DFT results

## Sc3AlO in Pm-3m
r2SCAN results
volume of the conventional unit cell (5 atoms): 84.06 Å³

## Tl4AsP3S8Se8 in C2
PBEsol results
cell volume (Z = 2): 1264 Å³

## Rh2IrO6 in Pnnm
r2SCAN results
volume of the unit cell: 194.8 Å³
number of atoms in the cell: 18

## Ba4Pd11Cd2 in C2/m
r2SCAN results
cell volume V: 755.1 Å³
number of atoms in the cell: 34

## Y7ScO4 in C2
r2SCAN results
unit cell volume (Z = 2): 470.4 Å³

## InSn in P4/mmm
revPBE results
unit-cell volume (2 atoms): 58.37 Å³
volume per atom: 29.18 Å³

## Fr2LiMoF6 in Fm-3m
r²SCAN+U results
unit cell volume (40 atoms): 686.8 Å³

## PtAuF6 in C2/c
r2SCAN results
unit cell volume (32 atoms): 482.6 Å³
volume per atom: 15.08 Å³

## NaBiTe2 in R-3m
r²SCAN+rVV10 results
unit cell volume (hexagonal axes): 387.2 Å³
number of formula units Z: 3

## M'-LuTaO4
SevenNet-0 (machine-learned potential) results
remark: doubtful: it relaxed to a cell whose proportions differ from the given one's by over 8%
unit-cell volume (12 atoms): 151.5 Å³

## Au2Ag3In5Bi2 in Cm
PBEsol results
conventional cell volume (Z = 2): 555.6 Å³

## MgLaPt2Al2 in P-3m1
r2SCAN results
volume of the conventional unit cell (6 atoms): 118.8 Å³
volume per atom: 19.80 Å³

## Li3ScHfO5 in Cm
r2SCAN results
unit cell volume (20 atoms): 204.4 Å³

## LaAc2V2N6 in I4/mmm
r2SCAN results
cell volume V: 319.4 Å³
number of atoms in the cell: 22

## InGa3As2P2 in Pmm2
r2SCAN results
unit-cell volume (8 atoms): 182.0 Å³

## LaCuTi2O6 in P4/mmm
MACE-MPA-0 (machine-learned potential) results
unit cell volume: 119.1 Å³
number of formula units Z: 1

## SrHg2 in P6/mmm
PBEsol+D3(BJ) results
volume of the unit cell (Z = 1): 78.17 Å³

## ZrCdCu in P-6m2
MS-PBEl results
unit cell volume: 53.72 Å³
number of formula units Z: 1

## Zn2TiO4 in Imma
r2SCAN results
cell volume (28 atoms): 301.8 Å³

## Pb3S2Te in P-3m1
LDA results
unit cell volume: 161.1 Å³
number of atoms in the cell: 6
volume per atom: 26.84 Å³

## Sr2RuPbO6 in P4/mmm
MACE-MPA-0 (machine-learned potential) results
cell volume V (Z = 1): 142.5 Å³

## CaSnNCl in R3m
PBEsol results
unit-cell volume (hexagonal axes, Z = 3): 243.2 Å³

## CaMnF4 in I4/mcm
PBE results
cell volume V: 322.2 Å³
number of formula units Z: 4

## FeCuO3 in R-3
PBEsol results
conventional cell volume (hexagonal axes, 30 atoms): 275.2 Å³

## In4P2AsSb in P3m1
GFN1-xTB (tight binding) results
volume of the conventional unit cell: 229.2 Å³
number of atoms in the cell: 8

## MoGeSi in I4mm
TPSS results
volume of the conventional unit cell: 84.34 Å³
number of formula units Z: 2

## CuAuSn in P42/mmc
mBEEF results
unit cell volume (6 atoms): 112.7 Å³
volume per atom: 18.78 Å³

## RuBi2 in Fm-3m
LDA results
cell volume V (12 atoms): 283.0 Å³
volume per atom: 23.58 Å³

## NiPtSb2 in P-3m1
r²SCAN+rVV10 results
unit cell volume: 74.97 Å³
number of atoms in the cell: 4
volume per atom: 18.74 Å³

## In3AlN4 in R3m
MACE-MPA-0 (machine-learned potential) results
cell volume (hexagonal axes): 352.2 Å³
number of atoms in the cell: 24
volume per atom: 14.67 Å³

## Sn4GeSi3 in Amm2
r2SCAN results
unit cell volume: 439.3 Å³
number of atoms in the cell: 16

## ZrAlN2 in I4_1/amd
r²SCAN+rVV10 results
volume of the conventional unit cell: 167.2 Å³
number of formula units Z: 4